First-principles data

tetragonal Sc2TiCo5B2 (P4/mbm) was studied in r²SCAN, where its net moment equals 0.02 μB/atom.
tetragonal MnRh12Ir3 (P4/mmm) was studied in r²SCAN, where its net moment equals 0.00 μB/atom.
orthorhombic TlNbB2O6 (Pna2_1) was studied in r²SCAN, where its net moment equals 0.00 μB/atom.
Within r²SCAN, Ra2ZnReO6 (Fm-3m) is found to have a net moment of 0.10 μB/atom.
monoclinic PaS3 (P2_1/m) was studied in r2SCAN+rVV10, where its net moment equals 0.08 μB/atom.
monoclinic TlCuCrS3 (P2_1/m) was studied in r²SCAN, where its net moment equals 0.39 μB/atom.
monoclinic SrLa2Fe3O9 (P2_1/c) was studied in r2SCAN+U, where its net moment equals 0.27 μB/atom.
A (100) film of FeIr2Rh (about 8 Å thick ({110} on the underlying tetragonal axes), with Co for the outermost Fe) was studied in r²SCAN, where its net moment equals 0.88 μB/atom.
Within HSEsol, a sheet of MnTa2F12 (P-1) (2 layers) is found to have a net moment of 0.33 μB/atom.
tetragonal Li2MnF3 (P4/mmm) was studied in HSE06, where its net moment equals 0.00 μB/atom.
trigonal K2Mo9N12 (P-31m) was studied in r²SCAN, where its net moment equals 0.00 μB/atom.
Within r2SCAN+rVV10, tetragonal titanium nitride iodide (P4/nmm) is found to have a net moment of 0.00 μB/atom.
millerite (nickel monosulfide) (R3m) was studied in AM05, where its net moment equals 0.00 μB/atom.
Within r2SCAN+rVV10, monoclinic Rb2Pu2ZrSe6 (C2/m) is found to have a net moment of 0.91 μB/atom.
Within r²SCAN, Cs2CuF4 (I4/mmm) is found to have a net moment of 0.14 μB/atom.
Within r²SCAN, orthorhombic ScMgCo (Cmcm) is found to have a net moment of 0.26 μB/atom.